DFT results

When OsMn5 (Cmmm, no. 65) is calculated with PBEsol (remark: doubtful), the lowest optical-branch frequency at the BZ center (negative for an imaginary mode) is 139.0 cm⁻¹. When PtAgSr3O6 (R-3c, no. 167) is calculated with r2SCAN, the Ag-projected mean phonon frequency is 92 cm⁻¹, the Sr-projected mean phonon frequency is 138 cm⁻¹, the Pt-projected mean phonon frequency is 198 cm⁻¹ and the O-projected mean phonon frequency is 372 cm⁻¹. When Tb2LaK3Se6 (C2/m, no. 12) is calculated with HSE06 (remark: 4f levels left out), the calculated smallest direct band-gap energy Eg,dir is 3.21 eV. We ran r2SCAN on PtCr2VN (P4/mmm, no. 123) and found that its density is 10 g cm⁻³. When VAgNaBr6 (C2, no. 5) is calculated with HSE06, the calculated bandgap energy is 0.82 eV. We ran HSE06 with spin-orbit coupling on ScLiS2 (R-3m, no. 166) and found that its calculated bandgap energy is 2.45 eV. We ran r2SCAN on In4Pt2Pd (R-3m, no. 166) and found that its Re(ε) at 633 nm is -8.8 and its imaginary part of the dielectric function at 633 nm is 11. We ran r2SCAN on LaYCu4Sn4 (P4mm) and found that its number of electrons in occupied 3d states per Cu atom is 9.7, its occupied Cu 3d band center relative to the Fermi level is -3.41 eV, its number of electrons in occupied 5s states per Sn atom is 1.4, its occupied Sn 5s band center relative to the Fermi level is -7.75 eV, its number of electrons in occupied 5p states per Sn atom is 3.1 and its occupied Sn 5p band center relative to the Fermi level is -3.07 eV. When Pd5CuZn4 (P4/mmm) is calculated with r2SCAN, the mean net atomic charge of Pd from Bader analysis is -0.43 e, the mean net atomic charge of Cu from Bader analysis is 0.21 e and the mean net atomic charge of Zn from Bader analysis is 0.49 e. We ran r2SCAN + SOC on hole-type charge carriers in magnesite (magnesium carbonate) and found that its absolute Seebeck coefficient S(T = 900 K) at doping level N = 1e+18 cm⁻³ is 908 μV/K, its absolute Seebeck coefficient S(T = 900 K) at doping level N = 1e+19 cm⁻³ is 710 μV/K, its absolute Seebeck coefficient S(T = 900 K) at doping level N = 1e+20 cm⁻³ is 512 μV/K and its absolute Seebeck coefficient S(T = 900 K) at doping level N = 1e+21 cm⁻³ is 312 μV/K. We ran r2SCAN+rVV10 on a (1 0 0)-oriented Cd3HgS4 surface (P-43m, no. 215) and found that its surface formation energy is 0.53 J/m2. When Y8C3N (R-3m, no. 166) is calculated with PBEsol (remark: the magnetic order is undecided), the largest atomic magnetic moment is 0.04 μB, the volume magnetization μ0M is 0.06 T and the Fermi-level spin polarization magnitude is 15 %. When AgCe2Na3Se6 (C2/m, no. 12) is calculated with r2SCAN+rVV10, the formation energy per atom is -1.48 eV per atom. When Hf6CO (P-31c, no. 163) is calculated with r2SCAN, the nearest-neighbour Hf–C distance is 2.23 Å and the nearest-neighbour Hf–O distance is 2.27 Å. We ran r2SCAN on RuCdO4 (P-1, no. 2) and found that its density is 6.22 g cm⁻³ and its atomization energy per atom is 4.16 eV per atom. When CrP4 (chromium tetraphosphide) (C2/c, no. 15) is calculated with r2SCAN, the magnetic moment per atom is 0.00 μ_B/atom. We ran r2SCAN+U on CuFe2P4O14 (P21/c, no. 14) and found that its on-site magnetic moment m_Cu is -0.69 μB and its on-site magnetic moment m_Fe is 4.03 μB. When AlY3La4O12 (P-1, no. 2) (+2.4% biaxial strain in (100), no Poisson relaxation) is calculated with r2SCAN, the strain-induced change in total energy is 15.21 meV per atom and the ⟨σ∥⟩ (tension positive) is 7.122 GPa. We ran r2SCAN with HSE06 band edges on bismuth-site lead in BiScO3 (bismuth scandate) (R3c, no. 161) (in the growth environment that most promotes this defect) and found that its ΔHf (EF = E_VBM + Eg/2) is -0.09 eV. We ran r2SCAN on SnAuSc4N (Cmcm, no. 63) and found that its number of electrons in occupied 3d states per Sc atom is 1.8, its occupied Sc 3d band center relative to the Fermi level is -2.15 eV, its number of electrons in occupied 5d states per Au atom is 9.6, its occupied Au 5d band center relative to the Fermi level is -4.99 eV, its number of electrons in occupied 5s states per Sn atom is 1.4 and its occupied Sn 5s band center relative to the Fermi level is -7.77 eV. We ran MACE-MPA-0 (machine-learned potential) on Fe4Mn (C2/m, no. 12) (remark: without LO-TO splitting) and found that its highest optical phonon frequency at Γ is 231 cm⁻¹. We ran r2SCAN+U on FeSc2SnO6 (P1) and found that its upper bound on the polarization switching barrier is 189 meV per atom. When Au (gold) (Fm-3m, no. 225) ([111] axis strained uniaxially by -0.75%) is calculated with WC (remark: doubtful: the k-mesh, or the interpolation on it, may be too coarse), the strain-induced change in total energy is -0.130 meV per atom and the axial stress under uniaxial loading (tensile positive) is -0.321 GPa. When P42/mnm TaO2(110) on Cmcm CaSO4(010) is calculated with r2SCAN+rVV10, the minimum distance across the interface d_min is 2.15 Å and the interface dipole potential step ΔV is 1.07 eV. We ran r2SCAN on Ru6Nb5Ta (Immm, no. 71) and found that its density of states at the Fermi energy is 0.62 per eV per atom. When C14H18Br2HgN2 (P-1, no. 2) is calculated with r2SCAN+rVV10, the conduction-band effective mass at 4° from the a axis is 1.3 m_e, the electron effective mass at 19° from the b axis is 2.5 m_e and the electron effective mass me* at 9° from the (001) normal is 11 m_e. When ThSrS3 (Pnma, no. 62) is calculated with r2SCAN + SOC, the valence-band spin-splitting energy is 0.00 meV, the α (VB spin splitting) is 0.00 eV Å, the conduction-electron spin splitting is 0.00 meV and the SOC-induced spin-splitting parameter α (conduction band) is 0.00 eV Å. When Mo2RuIr5Al4 (I4/mmm) is calculated with r2SCAN (remark: without LO-TO splitting), the highest optical phonon frequency at Γ is 398 cm⁻¹. When a (0 1 0)-oriented Ni3Mo2O11Se surface (P-1, no. 2) (top layer Ni3O8, then 2 Mo, from the bulk band edges) is calculated with HSE06, the E_vac − E_VBM is 7.13 eV. We ran r2SCAN+rVV10 with HSE06 band edges on germanium (111) (Fd-3m) with a SrMg2Bi2 (0001) (P-3m1) overlayer and found that its ΔEv (SrMg2Bi2 relative to Ge) is 0.298 eV and its ΔEc (SrMg2Bi2 relative to Ge) is 0.192 eV. When Sn3SrSe4 (R-3m, no. 166) (carriers: holes) is calculated with HSE06 with spin-orbit coupling where it matters, at 300 K, the hole density-of-states effective mass (HSE06) is 0.16 m_e. We ran r2SCAN+rVV10 on RbInHfCl6 (P-31c) and found that its convex hull distance ΔE_hull is 71 meV per atom, its atomization energy per atom is 3.97 eV per atom, its density is 3.48 g cm⁻³ and its ΔEf with SOC is -1.961 eV per atom.